Simulation summary

Compound  Symmetry  Functional  E_f [eV per atom]
CrWP8  C2  PET-OMat-S (machine-learned potential)  -0.26